DFT results

Crystal, Symmetry, Method, Binding energy of the lowest Q = 0 exciton [eV], Spectral position of the lowest-energy bright exciton [eV], Refractive index at 589 nm including excitonic effects
HfW2O8, P-3m1, HSE06+BSE, 1.337, 3.951, 2.028
LiNaO, "F-43m, No. 216", HSE06+BSE, 0.909, 3.733, 1.927